First-principles data

formula, space group, method, remark, result
Ru2Rh2Co3, Cm, r²SCAN, another spin order may be lower, magnetic moment 6.67 μB per formula unit
eta-carbide W6Fe6C, -, r²SCAN, -, net moment per formula unit 14.07 μB
FeCo3Zn4, P4/mmm, GGA-PBEsol, another spin order may be lower, magnetic moment 5.55 μB per formula unit
RaV(PO4)2, C2/m, r2SCAN+U, -, net moment per formula unit 0.00 μB